Y/Ge(100) stack by r²SCAN with HSE06 band edges => Schottky barrier to the conduction band 0.199 eV, Schottky barrier to the valence band 0.453 eV
Rh$_{3}$Te$_{2}$/AlN(10$\bar{1}$0) stack by r²SCAN with HSE06 band edges (remark: this method failed its lab check) => Schottky barrier to the conduction band 3.27 eV, Schottky barrier to the valence band 2.34 eV
TiN(001) bonded to AlN(11$\bar{2}$0) by r²SCAN+rVV10 with HSE06 band edges => Schottky barrier to the conduction band 2.41 eV
BaTiO$_{3}$(100) [P4mm] covered by VN(100) [Fm$\bar{3}$m] by r²SCAN+rVV10 with HSE06 band edges (remark: this method failed a lab check: a barrier's change between two metals on one substrate) => Schottky barrier to the conduction band 0.17 eV, Schottky barrier to the valence band 3.12 eV
La$_{2}$O$_{3}$(110) [Ia$\bar{3}$] covered by NdZn(110) [Pm$\bar{3}$m] by r²SCAN+rVV10 with HSE06 band edges (remark: this method failed a lab check: a barrier's change between two metals on one substrate; 4f levels left out) => Schottky barrier to the conduction band 0.675 eV, Schottky barrier to the valence band 4.23 eV
NbNi$_{3}$/InAlAs$_{2}$(001) stack by r²SCAN with HSE06 band edges (remark: this method failed its lab check) => Schottky barrier to the conduction band 0.68 eV, Schottky barrier to the valence band 0.68 eV
Ag(111) on Cu2O(111) (cuprite structure) by r²SCAN+rVV10 with HSE06 band edges => Schottky barrier to the conduction band 0.953 eV
amorphous ScYO3 on GaN by r²SCAN with hybrid band edges (remark: a learned potential made the glass; this method failed a lab check: barrier for electrons) => electron injection barrier 1.488 eV